{"formula": "La2Ni3PtGa4", "sg": "P-4m2, No. 115", "xc": "r²SCAN", "unit cell volume (10 atoms) [Å³]": 178.5}
{"formula": "ZnGa3TiN5", "sg": "P1, No. 1", "xc": "r2SCANh", "unit cell volume [Å³]": 230.8, "number of formula units Z": 2}
{"formula": "Lu3Co9In2", "sg": "Cmmm, No. 65", "xc": "r²SCAN", "unit cell volume [Å³]": 438.5, "number of atoms in the cell": 28}
{"formula": "Fe8Ni", "sg": "I4/mmm, No. 139", "xc": "r²SCAN", "unit cell volume [Å³]": 209.2, "number of formula units Z": 2, "volume per atom [Å³]": 11.62}
{"formula": "TiTa6Mo5", "sg": "Cmmm", "xc": "r²SCAN", "unit cell volume (Z = 2) [Å³]": 402.2}
{"formula": "Ag6NiCl12", "sg": "R-3, No. 148", "xc": "r2SCAN+U+rVV10", "unit cell volume (hexagonal axes) [Å³]": 1268, "number of formula units Z": 3}
{"formula": "TaWNiAl", "sg": "F-43m", "xc": "r2SCAN+rVV10", "unit cell volume [Å³]": 236.9, "number of formula units Z": 4}
{"formula": "MgHg2CdSe4", "sg": "I-42m, No. 121", "xc": "r2SCAN+rVV10", "unit cell volume (16 atoms) [Å³]": 448.8}
{"formula": "KNiF3", "sg": "P4/mmm, No. 123", "xc": "PBE", "unit cell volume [Å³]": 67.44, "number of formula units Z": 1}
{"formula": "Ba2CoWO6", "sg": "Fm-3m, No. 225", "xc": "HSE06+D3", "unit cell volume (Z = 4) [Å³]": 517.6}
{"formula": "Na2O", "sg": "Fd-3m", "xc": "r2SCAN0", "unit cell volume (24 atoms) [Å³]": 973.4}
{"formula": "TiWRuAl", "sg": "F-43m, No. 216", "xc": "optB88-vdW", "unit cell volume (16 atoms) [Å³]": 239.3}
{"formula": "InGaAsSb", "sg": "P3m1, No. 156", "xc": "PBEsol", "unit cell volume [Å³]": 113.4, "number of atoms in the cell": 4}
{"formula": "ErCd2Ga", "sg": "Cmcm, No. 63", "xc": "r²SCAN", "unit cell volume [Å³]": 345.1, "number of formula units Z": 4, "volume per atom [Å³]": 21.57}
{"formula": "ScZrIn", "sg": "I4mm, No. 107", "xc": "AM05", "unit cell volume [Å³]": 133.2, "number of atoms in the cell": 6, "volume per atom [Å³]": 22.21}
{"formula": "Sr2CuMnO3S", "sg": "P4/nmm, No. 129", "xc": "r²SCAN", "unit cell volume (16 atoms) [Å³]": 234.9}
{"formula": "V4MoC4", "sg": "I4/m, No. 87", "xc": "PBEsol", "unit cell volume [Å³]": 176.3, "number of atoms in the cell": 18}
{"formula": "Pt4GeSi3", "sg": "Pmc21", "xc": "r²SCAN", "unit cell volume [Å³]": 247.1, "number of formula units Z": 2, "volume per atom [Å³]": 15.45}
{"formula": "NbRu4Al3", "sg": "P4/mmm, No. 123", "xc": "HISS", "unit cell volume [Å³]": 108.9, "number of atoms in the cell": 8}
{"formula": "CuAl4Si", "sg": "R-3m, No. 166", "xc": "r²SCAN", "unit cell volume (hexagonal axes, Z = 3) [Å³]": 300.9, "volume per atom [Å³]": 16.71}
{"formula": "YF3", "sg": "Pm-3m, No. 221", "xc": "SCAN", "unit cell volume [Å³]": 82.01, "number of formula units Z": 1}
{"formula": "HfVF6", "sg": "Fm-3m, No. 225", "xc": "r²SCAN", "unit cell volume [Å³]": 532.6, "number of formula units Z": 4}
{"formula": "NaHS", "sg": "Cmme, No. 67", "xc": "rev-vdW-DF2", "remark": "doubtful: it relaxed to a cell whose proportions differ from the given one's by over 8%", "unit cell volume [Å³]": 228.0, "number of formula units Z": 4}
{"formula": "In8As2PSb5", "sg": "Cm, No. 8", "xc": "PET-MAD-S 1.6+D3(BJ) (machine-learned potential)", "unit cell volume [Å³]": 1008, "number of formula units Z": 2, "volume per atom [Å³]": 31.49}
{"formula": "CuHgAs", "sg": "P6_3mc, No. 186", "xc": "HSEsol", "remark": "doubtful: it relaxed to a cell whose proportions differ from the given one's by over 8%", "unit cell volume (Z = 2) [Å³]": 124.1}
{"formula": "MnGe", "sg": "P6/mmm, No. 191", "xc": "r²SCAN", "unit cell volume [Å³]": 91.32, "number of formula units Z": 3, "volume per atom [Å³]": 15.22}
{"formula": "Hf2(CN2)N2", "sg": "P-3m1, No. 164", "xc": "r2SCAN+rVV10", "unit cell volume [Å³]": 85.26, "number of formula units Z": 1, "volume per atom [Å³]": 12.18}
{"formula": "BaCa3Mg4Bi8", "sg": "I4mm, No. 107", "xc": "r²SCAN", "unit cell volume [Å³]": 1001, "number of formula units Z": 2, "volume per atom [Å³]": 31.28}
{"formula": "Sc4AuSe3", "sg": "P2/c, No. 13", "xc": "PBEsol", "unit cell volume [Å³]": 319.9, "number of formula units Z": 2}
{"formula": "Ga2NAs", "sg": "P3m1, No. 156", "xc": "vdW-DF", "unit cell volume [Å³]": 74.90, "number of atoms in the cell": 4}
{"formula": "Mg4Te3S", "sg": "Cm, No. 8", "xc": "HSE06", "unit cell volume [Å³]": 488.5, "number of formula units Z": 2}
{"formula": "U2N2BrCl", "sg": "P4mm, No. 99", "xc": "r²SCAN", "unit cell volume [Å³]": 116.0, "number of formula units Z": 1}